DFT results

Q: What does PET-OMAD-S (machine-learned potential) give for ordered Hg0.25Cd0.75S0.75Se0.25 (R3m, rhombohedral)?
A: The lowest zone-center optical phonon frequency (negative if imaginary) is 22.88 cm-1.

Q: What does r2SCAN+U give for Nb2PuCs3O8 (P-3m1, trigonal)?
A: The shortest Nb–O bond length is 1.79 Å, the shortest Pu–O bond length is 2.37 Å and the shortest Cs–O bond length is 2.84 Å.

Q: What does r2SCAN+rVV10 with HSE06 band edges give for 1L MoSSe (S side down) contacted by RhTe2 (remark: this method failed a lab check: a barrier's change between two contacts, against spectra)?
A: The ΦBn is 0.583 eV and the ΦBp is 1.364 eV.

Task: estimate the r2SCAN + SOC result for HgP2 (P43212).
Answer: spin-orbit-induced spin splitting in the valence band 60 meV and conduction-band spin splitting 0.00 meV

Q: What does r²SCAN give for KCuThS3 (Cmcm)?
A: The mean atomic volume is 25.1 Å3/atom.

Task: estimate the r²SCAN result for hole self-trapping in SnSrO3 (Imma, orthorhombic) (remark: The perfect crystal gains by a distortion that a defect or a carrier set off in another calculation, so it is probably unstable at 0 K, and these numbers are for the undistorted form).
Answer: self-trapping energy 0.40 eV, level position above the VBM 1.38 eV and lattice distortion energy 0.98 eV

Q: What does G0W0@r2SCAN give for Na4CdP2 (Cc) (start: r²SCAN, carriers: electrons)?
A: The smallest principal electron effective mass (G₀W₀) is 0.13 m₀, the largest principal electron effective mass (G₀W₀) is 0.14 m₀, the assured conduction-band density of states effective mass in the G0W0 approximation is 0.13 m₀, the G0W0 Fermi surface complexity factor for electrons is 0.9 and the assured n-type complexity factor calculated with G0W0 is 0.9.

Q: What does r2SCAN with HSE06 band edges give for S on P's site in LaSiP3 (P21/c) (site 4e at 0.32 0.71 0.74)?
A: The donor level (+/0) above Ev is 1.25 eV and the donor level (+/0) below Ec is 0.02 eV.

Q: What does r²SCAN give for RbH2PO2 (Pnma)?
A: The me* (DOS) is 2.3 m₀, the conduction band effective density of states Nc at 300 K is 8.5e+19 per cm³, the spacing of the two lowest CBs is 0.00 eV, the mh is 6.5 m₀, the density-of-states mass md* for holes is 13 m₀ and the Nv at 300 K is 1.2e+21 per cm³.

Task: estimate the r²SCAN result for VSmO4 (I41/a, tetragonal).
Answer: modulus of the oxygen nuclear quadrupole coupling e²Qq/h 1.82 MHz and highest zero-field quadrupole resonance frequency of the O nuclei 0.518 MHz

Q: What does r2SCAN + SOC give for Pd4NiFe (C2/m, monoclinic)?
A: The Ni orbital moment for magnetization along the b axis is 0.055 Bohr magnetons.

Task: estimate the r2SCAN+U+rVV10 result for the (100) surface of Bi2CoO3(SO4) (Pbcm) (ending in half a plane of O over S, half a plane of O and 2 O).
Answer: outward relaxation of surface O atoms relative to the slab center -0.05 Å

Q: What does r2SCAN+U give for Li2Co(SO4)2 (P21/c) (at 600 K)?
A: The cutoff frequency for 50% of the phonon heat transport is 66 cm-1 and the cutoff frequency for 90% of the phonon heat transport is 183 cm-1.

Task: estimate the HSE result for the (110) surface of SnTiO4 (Cmmm, orthorhombic) (O-terminated, with Ti beneath, from the bulk band edges).
Answer: E_vac − E_VBM 8.73 eV

Task: estimate the r²SCAN result for La3Cu2Zn3 (Cmcm).
Answer: formation energy -0.29 eV atom⁻¹

Q: What does r2SCAN+U+rVV10 give for MoF4 (P63/m, hexagonal)?
A: The bulk modulus is 27 GPa.

Task: estimate the HSE result for W on Ta's site in M'-LuTaO4 (P2/c).
Answer: donor level (+/0) above Ev 3.72 eV, donor level (+/0) below Ec 2.04 eV, acceptor level (0/−) above Ev 4.65 eV and acceptor level (0/−) below Ec 1.10 eV

Q: What does GGA-PBEsol give for Ag4RuSc5 (P4/mmm, tetragonal) (remark: without LO-TO splitting)?
A: The top zone-centre optical mode is 293 cm-1.

Task: estimate the r²SCAN result for KOCN (R3m, rhombohedral).
Answer: EFG tensor eigenvalue Vzz for O 11.5 ×10²¹ V/m², asymmetry parameter of the electric field gradient at O 0.00, modulus of the oxygen nuclear quadrupole coupling e²Qq/h 7.11 MHz, highest zero-field quadrupole resonance frequency of the O nuclei 2.13 MHz, EFG tensor eigenvalue Vzz for N -1.24 ×10²¹ V/m² and asymmetry parameter of the electric field gradient at N 0.00

Task: estimate the r2SCAN+D3(BJ) result for a 2D sheet of Sn2NbHfS8 (Pm, monoclinic) (number of layers: 1).
Answer: cleavage energy Ecl 0.33 J m⁻²

Task: estimate the DD-RSH-CAM result for N on In's site in InAlN2 (I-42d).
Answer: double donor level (2+/+) above Ev 0.61 eV, double donor level (2+/+) below Ec 2.29 eV, donor level (+/0) above Ev 1.75 eV, donor level (+/0) below Ec 1.16 eV, acceptor level (0/−) above Ev 2.49 eV and acceptor level (0/−) below Ec 0.42 eV

Q: What does r2SCAN+rVV10 with HSE06 band edges give for LiBr (110) deposited on SnO2 (110)?
A: The valence-band edge of LiBr above that of SnO2 is 0.784 eV and the conduction-band edge of LiBr above that of SnO2 is 4.06 eV.

Task: estimate the r2SCAN + SOC result for p-type carriers in Ag5PO4Se (P4/nmm, tetragonal) (remark: The undoped crystal's own electrons and holes change the coefficient by 10 μV/K or more up to 10¹⁸ per cm³ at 600 K and up to 10¹⁹ at 900 K, and the second set's often at heavier doping and lower temperature too. Those values hang on the gap, and on giving electrons and holes the same relaxation time. r2SCAN usually makes a gap too narrow. HSE06 gives these bands a gap of 1.34 eV).
Answer: maximum S²σ/τ at 300 K 15 ×10¹⁰ W/(m K² s), maximum S²σ/τ at 600 K 41 ×10¹⁰ W/(m K² s) and maximum S²σ/τ at 900 K 61 ×10¹⁰ W/(m K² s)

Task: estimate the N12 result for AlGaZnSe3Te (P1, triclinic).
Answer: formation energy -0.58 eV atom⁻¹

Q: What does r2SCAN shifted to the HSE06 gap give for Sr2BN2F (Pnma)?
A: The index of refraction along a at a wavelength of 589 nm is 1.89, the refractive index along the b axis at 589 nm is 1.80 and the nc(589 nm) is 1.98.

Q: What does r2SCAN+rVV10 give for Pu2ScCs3Te6 (C2/m, monoclinic)?
A: The me* (DOS) is 11 m₀, the conduction band effective density of states Nc at 300 K is 9.6e+20 per cm³, the separation between the lowest conduction band and the next one of the same spin is 0.00 eV, the mh is 0.72 m₀, the density-of-states mass md* for holes is 0.99 m₀ and the Nv at 300 K is 2.5e+19 per cm³.

Q: What does r²SCAN give for Pd3Sc3Ge2Si (P-62m, hexagonal)?
A: The ρλ along the worst axis is 19.2 ×10⁻¹⁶ Ω m².

Q: What does r²SCAN give for SnNi2Sb (P-6m2, hexagonal)?
A: The unscreened Drude plasma frequency ħω_p is 6.35 eV, the lowest principal unscreened plasma frequency is 4.87 eV, the energy of the lowest plasmon mode is 16.16 eV, the plasmonic figure of merit −ε′/ε″ at 633 nm is 0.13, the total solar absorptance of an opaque surface is 39 % and the luminous transmittance of a 10 nm thick film is 30 %.

Q: What does r2SCAN+U give for V8O15 (P-1, triclinic)?
A: The mass per unit volume is 4.65 g/cm3, the formation energy ΔEcp relative to the most competing phases is 3 meV atom⁻¹ and the D(EF) is 0.06 per eV per atom.

Q: What does r²SCAN give for ScY3O6 (Ia-3, cubic)?
A: The per-axis rms displacement of Y atoms from equilibrium at 0 K is 0.034 Å, the per-axis rms displacement of Sc atoms from equilibrium at 0 K is 0.041 Å and the per-axis rms displacement of O atoms from equilibrium at 0 K is 0.054 Å.

Q: What does r²SCAN give for Ga2Zn2Au2Mg (C2/m, monoclinic)?
A: The bandgap calculated with spin–orbit coupling (SOC) is 0.00 eV.

Task: estimate the r²SCAN result for K3GeO3NH2 (P-1, triclinic).
Answer: elastic stiffness constant C44 18.7 GPa, elastic stiffness constant C55 18.8 GPa, elastic stiffness constant C66 15.7 GPa, elastic stiffness constant C14 -6.9 GPa, elastic stiffness constant C15 -2.6 GPa and elastic stiffness constant C16 3.6 GPa